{"compound": "vanadium aluminium carbide MAX phase", "method": "GGA-PBEsol", "volume of the conventional unit cell (Z = 2) [Å³]": 93.57}
{"compound": "In2Sn", "space_group": "#12", "method": "LDA", "volume of the conventional unit cell [Å³]": 303.3, "number of formula units Z": 4}
{"compound": "Ca2PbSnF8", "space_group": "P4mm", "method": "optB88-vdW", "volume of the conventional unit cell (12 atoms) [Å³]": 192.2}
{"compound": "Hf5Ga3", "space_group": "P63/mcm", "method": "r²SCAN", "volume of the conventional unit cell [Å³]": 310.6, "number of formula units Z": 2, "volume per atom [Å³]": 19.41}
{"compound": "W3MoSe6S2", "space_group": "P3m1", "method": "r2SCAN+rVV10", "volume of the conventional unit cell [Å³]": 239.9, "number of formula units Z": 1, "volume per atom [Å³]": 19.99}
{"compound": "CrPdAl2", "space_group": "#123", "method": "r²SCAN", "volume of the conventional unit cell (4 atoms) [Å³]": 57.76}
{"compound": "ZrCu2Sb", "space_group": "#194", "method": "HSE", "volume of the conventional unit cell [Å³]": 137.6, "number of atoms in the cell": 8, "volume per atom [Å³]": 17.20}
{"compound": "ordered MgS0.5Te0.5", "space_group": "#156", "method": "GGA-PBE", "volume of the conventional unit cell [Å³]": 116.0, "number of atoms in the cell": 4}
{"compound": "MgV2Se4", "space_group": "#11", "method": "r2SCAN+rVV10", "volume of the conventional unit cell (14 atoms) [Å³]": 281.0}
{"compound": "In2SnF6", "space_group": "C2/m", "method": "r²SCAN", "volume of the conventional unit cell (18 atoms) [Å³]": 331.3}
{"compound": "Tl3LaS3", "space_group": "#148", "method": "r2SCAN+rVV10", "volume of the conventional unit cell (hexagonal axes) [Å³]": 1298, "number of formula units Z": 6}
{"compound": "Hf2GaSb3", "space_group": "#115", "method": "GGA-PBEsol", "volume of the conventional unit cell [Å³]": 129.2, "number of formula units Z": 1}
{"compound": "TlSbSeTe", "space_group": "R3m", "method": "r²SCAN", "volume of the conventional unit cell (hexagonal axes) [Å³]": 379.6, "number of formula units Z": 3}
{"compound": "KGaGeSeS3", "space_group": "P1", "method": "HSE", "volume of the conventional unit cell (Z = 1) [Å³]": 197.5}
{"compound": "CoAu2InSn", "space_group": "#156", "method": "PET-OMat-S (machine-learned potential)", "volume of the conventional unit cell (Z = 1) [Å³]": 104.5}
{"compound": "Pd2Te", "space_group": "#194", "method": "HSE", "volume of the conventional unit cell (Z = 2) [Å³]": 115.6}
{"compound": "Sr2In6Sn", "space_group": "P-3m1", "method": "r2SCAN+SOC", "volume of the conventional unit cell [Å³]": 257.9, "number of atoms in the cell": 9, "volume per atom [Å³]": 28.66}
{"compound": "CaTiVCo2Sb3", "space_group": "#156", "method": "r²SCAN", "volume of the conventional unit cell [Å³]": 158.9, "number of atoms in the cell": 8}
{"compound": "CaLaRh2Sn4", "space_group": "P-1", "method": "PET-OMat-S (machine-learned potential)", "volume of the conventional unit cell [Å³]": 375.4, "number of formula units Z": 2}
{"compound": "HfZr2C3", "space_group": "#164", "method": "MACE-MPA-0 (machine-learned potential)", "volume of the conventional unit cell (6 atoms) [Å³]": 78.07}
{"compound": "GeScSbSe", "space_group": "#156", "method": "BEEF-vdW", "volume of the conventional unit cell [Å³]": 132.8, "number of formula units Z": 1, "volume per atom [Å³]": 33.20}
{"compound": "LaAl2Si2", "space_group": "#139", "method": "r²SCAN", "volume of the conventional unit cell (10 atoms) [Å³]": 192.5}
{"compound": "zinc-blende beryllium telluride", "method": "GFN1-xTB (tight binding)", "volume of the conventional unit cell (Z = 4) [Å³]": 171.3}
{"compound": "dititanium carbide", "space_group": "#166", "method": "r²SCAN", "volume of the conventional unit cell (hexagonal axes) [Å³]": 118.7, "number of atoms in the cell": 9}
{"compound": "Ir2Zn", "space_group": "#12", "method": "r²SCAN", "volume of the conventional unit cell [Å³]": 168.5, "number of atoms in the cell": 12, "volume per atom [Å³]": 14.04}
{"compound": "In3P2As", "space_group": "P-3m1", "method": "GFN1-xTB (tight binding)", "volume of the conventional unit cell (Z = 1) [Å³]": 118.7}
{"compound": "HgGe2Bi2", "space_group": "Pm", "method": "r2SCAN+rVV10", "volume of the conventional unit cell [Å³]": 2330, "number of formula units Z": 16}
{"compound": "Ag2CuSnS4", "space_group": "#121", "method": "r2SCAN+rVV10", "volume of the conventional unit cell [Å³]": 347.8, "number of formula units Z": 2}
{"compound": "BiSbS3", "space_group": "#71", "method": "LDA", "remark": "doubtful: it relaxed to a cell whose proportions differ from the given one's by over 8%", "volume of the conventional unit cell (20 atoms) [Å³]": 472.6}
{"compound": "Cu3AsSe4", "space_group": "#25", "method": "r²SCAN", "volume of the conventional unit cell [Å³]": 173.1, "number of formula units Z": 1}
{"compound": "SrZnOS", "space_group": "P63mc", "method": "GGA-PBEsol", "volume of the conventional unit cell (8 atoms) [Å³]": 150.7}
{"compound": "Fe5Co2Ni", "space_group": "#160", "method": "GGA-PBEsol", "volume of the conventional unit cell (hexagonal axes) [Å³]": 263.8, "number of atoms in the cell": 24}